DFT results

Within SevenNet-l3i5+D3(BJ) (machine-learned potential), monoclinic S1 Se1 Sn1 (C2/m, no. 12) is found to have a volume of the unit cell (Z = 8) of 586.0 Å³.
triclinic P1 S2 Se1 Te1 Tl1 (P1, no. 1) was studied in SCAN+rVV10, where its volume of the conventional unit cell (Z = 1) equals 170.0 Å³.
cubic SrF2 (Fm-3m) was studied in DFT-PBE, where its unit-cell volume (Z = 4) equals 201.7 Å³.
Within r2SCAN+rVV10, orthorhombic Ag1 Au2 Ta3 Zn6 (Cmmm, no. 65) is found to have a unit-cell volume (24 atoms) of 371.1 Å³.
Li2InAlSeS3 (Cm) was studied in PET-MAD-S 1.6 (machine-learned potential), where its unit cell volume equals 349.9 Å³ and its number of atoms in the cell equals 16.
tetragonal Mg1 P2 Si1 (P-4m2, no. 115) was studied in DFT (r2SCAN), where its conventional cell volume (Z = 1) equals 83.08 Å³.
Within MACE-MPA-0 (machine-learned potential), rhombohedral Au1 O2 Sb1 (R-3m, no. 166) is found to have a volume of the conventional unit cell (hexagonal axes, 12 atoms) of 212.2 Å³.
Within DFT (r2SCAN), hexagonal Cr1 Ge1 Ti1 (P-62m, no. 189) is found to have a volume of the unit cell (9 atoms) of 135.5 Å³.
triclinic Fe3 O12 Si4 (P1, no. 1) was studied in r2SCAN+U+rVV10, where its unit cell volume (19 atoms) equals 226.1 Å³.
witherite (BaCO3) (Pnma, no. 62) was studied in r2SCANh, where its conventional cell volume equals 304.2 Å³ and its number of formula units Z equals 4.
Within DFT-PBEsol, monoclinic Co1 Ge1 Pt1 Si1 (P21, no. 4) is found to have a unit cell volume (8 atoms) of 106.5 Å³.
Within rev-vdW-DF2, Ge2SbGaTe5 (P3m1) is found to have a cell volume of 256.7 Å³, a number of atoms in the cell of 9 and a volume per atom of 28.52 Å³.
rhombohedral Bi1 Pd1 Sn1 (R3m, no. 160) was studied in DFT (r2SCAN), where its unit-cell volume (hexagonal axes, 9 atoms) equals 221.5 Å³.
tetragonal Al1 Fe4 Ga3 Ge4 (I4mm, no. 107) was studied in DFT (r2SCAN), where its unit cell volume equals 339.0 Å³, its number of formula units Z equals 2 and its volume per atom equals 14.13 Å³.
Within DFT-PBEsol, tetragonal Cu1 Fe2 Ga3 (P4/mmm, no. 123) is found to have a cell volume V of 73.56 Å³ and a number of formula units Z of 1.
Within DFT-PBEsol, orthorhombic Ru1 Si1 Y2 (Amm2, no. 38) is found to have a unit cell volume of 169.5 Å³ and a number of formula units Z of 2.
rhombohedral Hf1 La2 Mg1 O6 (R-3, no. 148) was studied in MACE-MPA-0 (machine-learned potential), where its unit cell volume (hexagonal axes) equals 398.7 Å³, its number of atoms in the cell equals 30 and its volume per atom equals 13.29 Å³.
Within DFT (r2SCAN), orthorhombic Ag1 As1 Na1 (Cmcm, no. 63) is found to have a volume of the unit cell of 258.4 Å³ and a number of atoms in the cell of 12.
rhombohedral Ga3 In4 P5 Sb2 (R3m, no. 160) was studied in PET-OMat-S (machine-learned potential), where its unit cell volume (hexagonal axes, 42 atoms) equals 906.4 Å³.
Within DFT-PBE, tetragonal Ag3 Cu3 Sn2 (P4mm, no. 99) is found to have a cell volume of 139.2 Å³ and a number of formula units Z of 1.
Within optB88-vdW, orthorhombic Cd1 Hg4 Se3 Te2 (Imm2, no. 44) is found to have a cell volume of 633.8 Å³ and a number of atoms in the cell of 20.
tetragonal Al2 Se4 Te1 (I4/m, no. 87) was studied in hybrid DFT (HSE06), where its unit cell volume equals 376.9 Å³ and its number of formula units Z equals 2.
triclinic Ag3 Au2 In1 (P1, no. 1) was studied in DFT (r2SCAN), where its volume of the conventional unit cell (Z = 1) equals 108.2 Å³.
tetragonal Cu3 P2 (P-4m2, no. 115) was studied in HSEsol, where its unit-cell volume (5 atoms) equals 67.33 Å³.